DFT results

Crystal; Symmetry; Case; Method; Median MFP of heat-carrying phonons [nm]; Median phonon group velocity (heat-carrying modes) [km s⁻¹]; Median relaxation time of heat-carrying phonons [ps]
cubic Nb3Sb2Te5; I-43m; for T = 600 K; r2SCAN; 57; 2.7; 16
hexagonal SrZnOS (strontium zinc oxysulfide); P6_3mc; for T = 300 K; r2SCAN; 30; 2.6; 9.9
monoclinic SrCa4S5; C2/m; for T = 600 K; r2SCAN; 16; 3.1; 4.9
trigonal BiFeSbO6; P-3; for T = 600 K; r2SCAN+U; 32; 2.8; 8.8
cubic Cs2Pb2O3; I2_13; for T = 300 K; r2SCAN+rVV10; 28; 1.3; 19
monoclinic CaMgF4; C2/c; for T = 600 K; r2SCAN; 4.8; 3.3; 1.3
orthorhombic SrZnZr2N4; Cmcm; for T = 300 K; r2SCAN; 9.2; 3.1; 2.9
CaMoSbO6; C2/c; at 600 K; r2SCAN+U; 7.7; 2.8; 2.5
CdSc2Se4; Fd-3m; at 600 K; r2SCAN+rVV10; 42; 2.1; 16
SrSc2O4; Fd-3m; at 300 K; r2SCAN; 33; 3.4; 7.8
trigonal Ho2O2Se; P-3m1; for T = 300 K; r2SCAN; 44; 2.3; 21
Cu2ZnSiSe4; Pmn21; at 300 K; r2SCAN; 160; 2.2; 57
Sr2LuIrO6; P21/c; at 600 K; r2SCAN; 10; 2.6; 3.6
alpha-TiNI; Pmmn; at 300 K; r2SCAN+rVV10; 29; 2.8; 14
ZnGeO3; C2/c; at 300 K; r2SCAN; 37; 3.2; 8.3
orthorhombic SnGeSe2; Pmn2_1; for T = 600 K; r2SCAN+rVV10; 6.7; 1.5; 4.2
hexagonal RbVCl3; P6_3/mmc; for T = 300 K; r2SCAN+U+rVV10; 2.5; 1.8; 1.6
trigonal BaMnTeO6; P312; for T = 300 K; r2SCAN+U; 27; 2.6; 12
monoclinic Ba2CuGaS4; P2_1/m; for T = 300 K; r2SCAN; 10; 2.1; 3.4
monoclinic RuPSe; P2_1/c; for T = 300 K; r2SCAN; 100; 3.6; 26
monoclinic Cr2F5 (dichromium pentafluoride); C2/c; for T = 300 K; r2SCAN+U; 5.1; 2.7; 2.2
rhombohedral SrCaSe2; R-3m; for T = 600 K; r2SCAN+rVV10; 14; 2.2; 6.0
orthorhombic Ca2MgBiSb; Cmc2_1; for T = 300 K; r2SCAN+rVV10; 31; 2.0; 13
orthorhombic AlVMoO7; Pnma; for T = 300 K; r2SCAN; 7.6; 3.0; 2.3